Simulation summary

At the PET-OMat-S (machine-learned potential) level, trigonal GaAl₂Sb₂As (P3m1) shows a volume of the conventional unit cell of 168.9 Å³ and a number of atoms in the cell of 6. At the DFT (PBE) level, rhombohedral HgSnCO (R3m) shows a unit-cell volume (hexagonal axes, 12 atoms) of 206.3 Å³. According to PET-OMAD-S (machine-learned potential), Nb3CN2 (Pmmn) has a cell volume of 128.7 Å³, a number of atoms in the cell of 12 and a volume per atom of 10.72 Å³. According to DFT (r2SCAN), tetragonal Nb₃Ga₂ (P4/mbm) has a conventional cell volume of 167.4 Å³ and a number of formula units Z of 2.